First-principles data

- C14H32B2MnO18 (P-1): r2SCAN+rVV10 spin splitting between the valence band edges 1.80 eV, spin splitting between the conduction band edges 0.00 eV
- Ba3Au3Zn8 (Immm): r²SCAN σ_abs/V for a small spherical nanoparticle in water at λ = 400–700 nm 21 μm²/μm³, σ_abs/V for a small spherical nanoparticle in water at λ = 700–1350 nm 6.7 μm²/μm³
- Ba2Bi2O2S3 (C2/m), holes: r2SCAN + SOC S at carrier concentration 1e+18 cm⁻³ and T = 900 K 685 μV/K, S at carrier concentration 1e+19 cm⁻³ and T = 900 K 488 μV/K, S at carrier concentration 1e+20 cm⁻³ and T = 900 K 294 μV/K, S at carrier concentration 1e+21 cm⁻³ and T = 900 K 118 μV/K
- Sc4Ga2O (I4/mmm): r²SCAN (remark: without scattering by electrons; metallic, and in good metals electrons carry most of the heat; the lattice part leaves out scattering by electrons, so may be too high) lattice thermal conductivity along the a axis at 300 K from the Boltzmann transport equation with r2SCAN 8.39 W/mK, κL along b at 300 K (r2SCAN, phonon BTE) 8.39 W/mK, c-axis κ_lat at 300 K from first-principles Boltzmann transport (r²SCAN) 2.87 W/mK, average lattice thermal conductivity κL at 300 K without isotope scattering (Boltzmann transport equation, r2SCAN) 6.60 W/mK, LTC in the direction of easiest heat flow at 300 K from the phonon Boltzmann equation at the r2SCAN level 8.39 W/mK
- LaMg5In7 (Imm2): r²SCAN ρ × λ (worst axis) 18.9 ×10⁻¹⁶ Ω m²
- ScCoCuSi2 (I-4m2): r2SCAN + SOC orbital contribution to the Co magnetic moment with spins oriented along the c axis 0.056 Bohr magnetons, orbital contribution to the Cu magnetic moment with spins oriented along the c axis 0.005 Bohr magnetons, Co orbital magnetic moment (spin quantization axis along a) 0.041 Bohr magnetons, Cu orbital magnetic moment (spin quantization axis along a) 0.001 Bohr magnetons
- Ba2Au4Zn3Bi (P-4m2): r²SCAN spectral width of the indefinite-permittivity range 0.00 eV, mean interband ε″ (800–2500 nm) 45
- CdSnGe2O7 (Imma), neutral vacancy on the oxygen sublattice (VO) (site 1 of 4), pure-element reservoirs, 44-atom supercell: PBEsol formation enthalpy 3.3 eV